Co4MoPt in #216 by r2SCAN (remark: doubtful) => cell volume 294.5 Å³, number of atoms in the cell 24, volume per atom 12.27 Å³
CaNi2Y2 in #194 by r2SCAN+rVV10 => unit cell volume (10 atoms) 267.0 Å³, volume per atom 26.70 Å³